* monoclinic GaNbWO6 (P21/c, monoclinic): r²SCAN cell volume 394.9 Å³, number of atoms in the cell 36
* tetragonal Ru4HfTaSi4 (P4/mmm, tetragonal): SCAN unit-cell volume 148.0 Å³, number of atoms in the cell 10
* Heusler Ni2VSn: BLYP cell volume 233.9 Å³, number of formula units Z 4
* tetragonal V3MoMn2 (P4/mmm, tetragonal): r²SCAN volume of the conventional unit cell 82.08 Å³, number of atoms in the cell 6
* tetragonal V2Ru (P4/mmm, tetragonal): LDA volume of the unit cell 76.63 Å³, number of atoms in the cell 6, volume per atom 12.77 Å³
* GaAl2P3 (Imm2): GGA-PBEsol cell volume V 244.3 Å³, number of formula units Z 2
* monoclinic Cs4Bi3Cl3 (Cm, monoclinic): r²SCAN conventional cell volume (Z = 2) 991.7 Å³, volume per atom 49.59 Å³
* cubic Cs2ScInF6 (Fm-3m, cubic): GGA-PBE conventional cell volume 847.1 Å³, number of atoms in the cell 40
* tetragonal Ruddlesden–Popper La4Ni3O10: r²SCAN unit cell volume (34 atoms) 409.7 Å³
* rhombohedral CsCO3 (R-3c, rhombohedral): GGA-PBEsol unit-cell volume (hexagonal axes) 691.2 Å³, number of atoms in the cell 30
* cubic Ba2HfMoO6 (Fm-3m, cubic): SevenNet-0 (machine-learned potential) volume of the unit cell 584.0 Å³, number of atoms in the cell 40, volume per atom 14.60 Å³
* zinc-blende VN (F-43m, cubic): PET-OMat-S (machine-learned potential) (remark: not the ground state) conventional cell volume (Z = 4) 87.92 Å³, volume per atom 10.99 Å³
* tetragonal Ba2LiAg3In4 (P-4m2, tetragonal): SCAN unit cell volume 265.7 Å³, number of atoms in the cell 10
* hexagonal CoAl (P63/mmc, hexagonal): PET-OMat-S (machine-learned potential) volume of the unit cell (4 atoms) 49.39 Å³
* LiCrP2S6 (P2/c): GGA-PBE volume of the conventional unit cell 464.6 Å³, number of formula units Z 2
* tetragonal CeC2 (I4/mmm, tetragonal): MACE-MPA-0 (a learned potential that was trained on PBE), at its own relaxed structure and not DFT's unit cell volume 89.46 Å³, number of atoms in the cell 6, volume per atom 14.91 Å³
* zinc-blende GaN (F-43m): PET-OMAD-S (machine-learned potential) unit-cell volume 91.08 Å³, number of formula units Z 4
* monoclinic La2Ni2Ag3 (C2/m, monoclinic): r²SCAN unit cell volume 284.2 Å³, number of formula units Z 2, volume per atom 20.30 Å³
* tetragonal TlSe (I4/mcm): PET-OMATPES (a learned potential that was trained on r2SCAN), at its own relaxed structure and not DFT's unit cell volume 469.8 Å³, number of formula units Z 8
* tetragonal Hg5SeTe4 (I-4m2, tetragonal): Stillinger-Weber (force field) cell volume V 650.8 Å³, number of formula units Z 2
* monoclinic CrAt2 (C2/m, monoclinic): r2SCAN+rVV10 unit cell volume (6 atoms) 216.4 Å³
* Ni3Sn (P63/mmc): SevenNet-0 (machine-learned potential) cell volume (Z = 2) 103.2 Å³
* SnGeSe2 (Cm): PW91 unit-cell volume (8 atoms) 205.7 Å³
* monoclinic Ag2CdSiO4 (Pc, monoclinic): r2SCAN+rVV10 unit cell volume (16 atoms) 221.0 Å³